Simulation summary

r2SCAN run on Mo3Sc2Si4 [Pnma, orthorhombic] finished: mean Bader charge (Sc) = 1.53 e, mean Bader charge (Mo) = 0.13 e, mean Bader charge (Si) = -0.86 e
r2SCAN run on F5Na2Rh [Cmcm, orthorhombic] finished: mean Bader charge (Na) = 0.91 e, mean Bader charge (Rh) = 1.69 e, mean Bader charge (F) = -0.70 e
r2SCAN run on PtRh3Sn4 [Pm, monoclinic] finished: mean Bader charge (Rh) = -0.67 e, mean Bader charge (Pt) = -0.97 e, mean Bader charge (Sn) = 0.75 e
r2SCAN run on Nb11Co4Ir9 [Cmmm] finished: mean Bader charge (Nb) = 1.30 e, mean Bader charge (Co) = -0.67 e, mean Bader charge (Ir) = -1.29 e
r2SCAN+rVV10 run on As2CaMgSn [Cmc2_1, orthorhombic] finished: mean Bader charge (Ca) = 1.45 e, mean Bader charge (Mg) = 1.60 e, mean Bader charge (Sn) = 0.40 e, mean Bader charge (As) = -1.73 e
r2SCAN+rVV10 run on C5H7BClNO2 [Pc, monoclinic] finished: mean Bader charge (C) = 0.08 e, mean Bader charge (H) = 0.32 e, mean Bader charge (B) = 2.31 e, mean Bader charge (O) = -1.44 e, mean Bader charge (N) = -1.36 e, mean Bader charge (Cl) = -0.75 e
r2SCAN run on Ga3MnNi4 [R-3m, rhombohedral] finished: mean Bader charge (Mn) = 0.68 e, mean Bader charge (Ni) = -0.39 e, mean Bader charge (Ga) = 0.29 e
r2SCAN run on ordered Ba0.5Ca0.5Au [P6_3/mmc, hexagonal] finished: mean Bader charge (Ba) = 1.21 e, mean Bader charge (Ca) = 1.28 e, mean Bader charge (Au) = -1.24 e